formula & method & shortest interatomic distance across the interface [Å] & interface dipole (ID) [eV] \\
\hline
ZrNi$_{3}$(10$\bar{1}$1) grown on Th$_{3}$N$_{4}$(0001) & r2SCAN+rVV10 & 1.93 & 1.26 \\